r2SCAN meta-GGA run on AuGeSc (P6₃mc) finished: Vzz at the Sc nucleus = 0.05 ×10²¹ V/m², electric field gradient asymmetry η at the scandium nucleus = 0.00, unsigned quadrupole coupling constant (QCC) of Sc = 0.288 MHz, highest NQR transition frequency for Sc = 0.062 MHz, Vzz at the Ge nucleus = 5.83 ×10²¹ V/m², electric field gradient asymmetry η at the germanium nucleus = 0.00
r2SCAN meta-GGA run on Ir₇NiRh₄ (P1̄) finished: nickel 3d occupation number per atom = 8.7, Ni 3d-band center vs. EF (occupied states) = -2.28 eV, rhodium 4d occupation number per atom = 8.2, Rh 4d-band center vs. EF (occupied states) = -3.28 eV, iridium 5d occupation number per atom = 7.8, Ir 5d-band center vs. EF (occupied states) = -3.86 eV
r2SCAN meta-GGA run on Cr₃NPd (P4̄m2) finished: ⟨q_Bader⟩(Cr) = 0.97 e, ⟨q_Bader⟩(Pd) = -1.19 e, ⟨q_Bader⟩(N) = -1.73 e
r²SCAN+rVV10 run on a-Hf₀.₃₁Ti₀.₂₇Zr₀.₂₇Y₀.₁₅O₁.₉₃ (remark: a learned potential made the glass) finished: density ρ = 6.40 g cm⁻³
r2SCAN meta-GGA run on Rh4Pd5Si4 (I4/m) finished: absorption cross section per unit volume of a small sphere in water from 400 to 700 nm = 18 μm²/μm³, absorption cross section per unit volume of a small sphere in water from 700 to 1350 nm = 5.3 μm²/μm³
r2SCAN meta-GGA run on LiPu₂RbS₄ (Cmcm) finished: Vzz at the Rb nucleus = -1.84 ×10²¹ V/m², electric field gradient asymmetry η at the rubidium nucleus = 0.20, unsigned quadrupole coupling constant (QCC) of Rb = 5.94 MHz, highest NQR transition frequency for Rb = 2.99 MHz, Vzz at the Li nucleus = -0.064 ×10²¹ V/m², electric field gradient asymmetry η at the lithium nucleus = 0.12
DFT (PBEsol) run on WNi4 (I4/m), +1.2% uniaxial strain along [110] finished: density of states N(E) averaged over approximately EF ± 0.2 eV = 0.911 states/eV per atom, E_strain = 1.134 meV/atom, uniaxial stress (+ tensile, − compressive) = 2.885 GPa
HSE06 hybrid DFT run on C₂H₂₀CdN₆O₁₂S₂ (P1̄) finished: calculated VBM–CBM gap = 6.21 eV